{"formula": "Ni2MnO2(BO3)", "sg": "Pbam", "xc": "HSE", "theoretical band gap [eV]": 2.72}
{"formula": "CaTiPt2Sn", "sg": "I-4m2", "case": "on the lattice of CaTiPt2Al", "xc": "OFR2", "theoretical band gap [eV]": 0.00}
{"formula": "tetragonal Ru₂Ge₃", "case": "geometry optimized with r2SCAN", "xc": "B3LYP", "theoretical band gap [eV]": 1.22, "expt.": "band gap = 0.34 eV (high-temperature, thermal gap)"}
{"formula": "W2Mo3", "sg": "I4/mmm", "xc": "r²SCAN", "theoretical band gap [eV]": 0.00}